Computed values

- LiFeIr3Al (space group P-6): r2SCAN total magnetic moment 3.95 μB per formula unit